Calculated properties

Compound; Symmetry; Theory; Real part of the dielectric constant at a wavelength of 633 nm; ε″(633 nm)
Hf2ZrZn; P2/m; DFT-r2SCAN; 3.0; 24
Zr₅NiAs₃; P6₃/mcm, No. 193; DFT-r2SCAN; 2.8; 20
Ta₅Ru; P4/mmm, No. 123; DFT-r2SCAN; -5.2; 24
Zr₂Se₂S; Immm, No. 71; DFT-r2SCAN; 3.2; 6.8